Simulation summary

Within r2SCAN, FeY (Cmcm, no. 63) is found to have a bulk resistivity times mean free path along the axis where the product is largest of 34.8 ×10⁻¹⁶ Ω m². Within r2SCAN, Ti4RhS8 (C2/m, no. 12) is found to have a formation energy per atom of -1.43 eV atom⁻¹.